Calculated properties

Q: What does RPBE give for the (111) surface of CaOs2B2 in Fddd?
A: The adsorption energy of whole N2 in RPBE is -1.20 eV.